{"compound": "cubic Mn4Co3NiAl4Si4", "space_group": "P-43m", "method": "PBE", "conventional cell volume [Å³]": 180.0, "number of formula units Z": 1}
{"compound": "monoclinic SrCaLa2Pt8", "space_group": "C2/m", "method": "HISS", "unit cell volume [Å³]": 546.4, "number of formula units Z": 2}